When TlAg2AuF8 in No. 2 is calculated with DFT-r2SCAN, the electron effective mass me* at 28° to [1−10] is 0.54 mₑ, the electron effective mass me* at 13° to [110] is 0.58 mₑ and the electron effective mass me* at 7° to [1−11] is 0.87 mₑ.

When Y3Ir2Ga2 in No. 57 is calculated with DFT-r2SCAN, the calculated energy band gap is 0.00 eV.

We ran RPBE on V2CAs MAX phase and found that its E_f is -0.49 eV per atom.

We ran DFT-r2SCAN on HfZr2Ti in No. 119 and found that its calculated electronic band gap Eg with SOC included is 0.00 eV.

When MnGa in No. 198 is calculated with PBEsol+DMFT, the largest long-lived d-shell local moment in the paramagnetic state is 2.915 μB and the maximum instantaneous local moment of a d shell is 3.229 μB.

When electrons in Ba2Cu2HfS5 in C2/m is calculated with r2SCAN + spin-orbit coupling (remark: The undoped crystal's own electrons and holes change the coefficient by 10 μV/K or more up to 10¹⁹ per cm³ at 600 K and up to 10¹⁹ at 900 K, and the second set's often at heavier doping and lower temperature too. Those values hang on the gap, and on giving electrons and holes the same relaxation time. r2SCAN usually makes a gap too narrow. HSE06 gives these bands a gap of 1.07 eV), the maximum S²σ/τ at room temperature is 5.1 ×10¹⁰ W/(m K² s), the maximum S²σ/τ at 600 K is 15 ×10¹⁰ W/(m K² s) and the maximum S²σ/τ at 900 K is 24 ×10¹⁰ W/(m K² s).

We ran r2SCAN+rVV10 on Rb3KCu2P2 in No. 6 and found that its electron effective mass is 0.44 mₑ.

We ran DFT-PBEsol on FeCoZnSi in No. 51 (2 + 2 superlattice) and found that its DOS within ~0.4 eV of EF is 0.748 states/eV per atom, its degree of spin polarisation around EF is -26.27 % and its maximum local spin moment is 0.483 μB.